compound & space group & system & method & linear specific heat coefficient γ [mJ/(mol K²)] \\
\hline
tetragonal Ba1 Fe1 Mn1 P2 & I$\bar{4}$m2, no. 119 & - & PBEsol+DMFT & 19.360 \\
Co2AlSi2 & P-3m1 & -0.75% biaxial strain in the (10-10) plane & PBEsol+DMFT & 3.860 \\